Calculated properties

β-Ga2O3 in C2/m, Ge on Ga's site, site 4i at 0.09 0 0.29, in the growth that favours it most by r2SCAN with HSE06 band edges (remark: further charges may be stable) → formation energy with Fermi level at valence band top (charge +1) -3.04 eV, formation energy with Fermi level at valence band top (charge 0) 1.11 eV
Y2CrTiO6 in P2_1/c by r2SCAN+U → log moment slope with log volume 0.24, hydrostatic bulk modulus 199 GPa
monoclinic BaBiO3 in C2/m by r2SCAN with spin–orbit coupling (remark: The undoped crystal's own electrons and holes change the coefficient by 10 μV/K or more up to 10¹⁸ per cm³ at 300 K, up to 10²⁰ at 600 K and up to 10²⁰ at 900 K, and the second set's often at heavier doping and lower temperature too. Those values, of which some even have their sign reversed, hang on the gap, and on giving electrons and holes the same relaxation time. r2SCAN usually makes a gap too narrow. HSE06 gives these bands a gap of 0.59 eV) → undoped Seebeck coefficient with scattering by density of states (300 K) -365 μV/K, undoped Seebeck coefficient with scattering by density of states (600 K) -205 μV/K, undoped Seebeck coefficient with scattering by density of states (900 K) -151 μV/K
Cu2CdSiTeS3 in Cm, (111) surface plane, outermost layer S, subsurface Si, from the bulk band edges by DFT-r2SCAN → surface ionization energy 5.10 eV
Ag3SbF12 in P-1 by DFT-r2SCAN → bulk over shear modulus 2.06, longitudinal sound speed 2.76 km/s, transverse sound speed 1.50 km/s, mean sound speed 1.67 km/s, Debye temperature 203 K, minimum lattice thermal conductivity 0.53 W/(m K)
Rb2Li2SiO4 in P-1, Rb vacancy, site 2i at 0.03 0.15 0.27 by r2SCAN with HSE06 band edges (remark: further charges may be stable) → zero phonon line (electron capture at charge 0) 4.27 eV, relaxation energy (electron capture at charge 0) 1.30 eV, mean phonon energy (electron capture at charge 0) 67 meV, lower bound on the Huang Rhys factor (electron capture at charge 0) 19.4, classical barrier to nonradiative capture (electron capture at charge 0) 1.68 eV, emission peak if radiative (electron capture at charge 0) 2.96 eV
MnHf3Te4 in P-3m1 by r2SCAN+rVV10 → density 8.23 g/cm³, energy above competing phases 312 meV/atom, cohesive energy 4.68 eV/atom, states at Fermi level 0.40 per eV per atom
spinel CuCr2Se4, neutral selenium vacancy (V_Se), Se-rich by DFT-r2SCAN → formation energy 2.14 eV
Sr2CuGa3 in Fmmm by DFT-r2SCAN → calculated band gap 0.00 eV
Al3NbMo4 in P4/mmm, under biaxial strain of -1.5% in the (100) plane by PET-OMat-S (machine-learned potential) → volume 15.6 Å³ per atom
Mg2Zn5S6Se in R3m, copper atom occupying a zinc lattice site (Cu_Zn) (site 5 of 5), 1 in every 15 substituted by MACE-MPA-0 (machine-learned potential) → substitution energy 1.58 eV
PtPdAgGa in P4mm by DFT-PBEsol → density of states within about 0.2 eV of the Fermi level 0.256 states/eV per atom, mean Fermi velocity 9.194 10⁵ m/s, shear modulus (Hill average) 55.60 GPa, Young's modulus (Hill average) 150.7 GPa, elastic constant C11 255.2 GPa, elastic constant C12 119.0 GPa